crystal, space group, theory, volume of the unit cell (Z = 4) [Å³]
RaBaTh2O6, Fm-3m, HSE06, 766.4